With HSE, we obtain for Cs2TeBr4Cl2 in I4/mmm a calculated smallest direct band-gap energy Eg,dir of 2.99 eV, a calculated E_gap with SO coupling of 2.52 eV and a calculated direct band gap with SOC of 2.87 eV.